First-principles data

- TiCrGe (Pnma): r²SCAN AFM ordering temperature (T<sub>N</sub>) 1410 K, mean-field transition temperature T<sub>MF</sub> 2060 K, Curie–Weiss temperature -1550 K, magnon bandwidth 527 meV, maximum spin-wave velocity 170 km s⁻¹, minimum magnon velocity v<sub>min</sub> 140 km s⁻¹
- Na3Cd2IrO6 (C2/m): r²SCAN AFM ordering temperature (T<sub>N</sub>) 174 K, mean-field transition temperature T<sub>MF</sub> 268 K, Curie–Weiss temperature 226 K, magnon bandwidth 124 meV, maximum spin-wave velocity 13 km s⁻¹, minimum magnon velocity v<sub>min</sub> 4.4 km s⁻¹
- VIrGa (Cmcm): r²SCAN (remark: The state that began with all its spins parallel has lost its moments, and lies 33 meV per spin above this order in r2SCAN, which is far less than parallel spins do in the model. So its spins don't follow the model, and none of these values can be relied on) AFM ordering temperature (T<sub>N</sub>) 334 K, mean-field transition temperature T<sub>MF</sub> 550 K, Curie–Weiss temperature -354 K, magnon bandwidth 257 meV, maximum spin-wave velocity 100 km s⁻¹, minimum magnon velocity v<sub>min</sub> 39 km s⁻¹
- NaNiAsO4 (R-3): r2SCAN+U AFM ordering temperature (T<sub>N</sub>) 13 K, mean-field transition temperature T<sub>MF</sub> 28 K, Curie–Weiss temperature -7.1 K, magnon bandwidth 9.1 meV, maximum spin-wave velocity 3.5 km s⁻¹
- monoclinic Fe<sub>2</sub>CdI<sub>8</sub> (C2/m): r2SCAN+U+rVV10 AFM ordering temperature (T<sub>N</sub>) 54 K, mean-field transition temperature T<sub>MF</sub> 89 K, Curie–Weiss temperature -141 K, magnon bandwidth 11 meV
- monoclinic PdAg<sub>2</sub>F<sub>8</sub> (C2/m): r²SCAN AFM ordering temperature (T<sub>N</sub>) 21 K, mean-field transition temperature T<sub>MF</sub> 90 K, Curie–Weiss temperature -94 K, magnon bandwidth 50 meV, maximum spin-wave velocity 19 km s⁻¹, minimum magnon velocity v<sub>min</sub> 3.1 km s⁻¹
- rhombohedral OsTlF<sub>6</sub> (R-3m): r²SCAN AFM ordering temperature (T<sub>N</sub>) 2.9 K, mean-field transition temperature T<sub>MF</sub> 7.1 K, Curie–Weiss temperature -14 K
- ZrMoCr (Imma): r²SCAN AFM ordering temperature (T<sub>N</sub>) 637 K, mean-field transition temperature T<sub>MF</sub> 1090 K, Curie–Weiss temperature -875 K, magnon bandwidth 455 meV, maximum spin-wave velocity 160 km s⁻¹, minimum magnon velocity v<sub>min</sub> 120 km s⁻¹
- triclinic Co<sub>3</sub>Sr<sub>4</sub>C<sub>5</sub> (P-1): r²SCAN AFM ordering temperature (T<sub>N</sub>) 186 K, mean-field transition temperature T<sub>MF</sub> 788 K, Curie–Weiss temperature 200 K, magnon bandwidth 577 meV, maximum spin-wave velocity 45 km s⁻¹, minimum magnon velocity v<sub>min</sub> 13 km s⁻¹
- La2MnO2Se2 (P-4m2): r²SCAN AFM ordering temperature (T<sub>N</sub>) 159 K, mean-field transition temperature T<sub>MF</sub> 416 K, Curie–Weiss temperature -454 K, magnon bandwidth 44 meV, maximum spin-wave velocity 18 km s⁻¹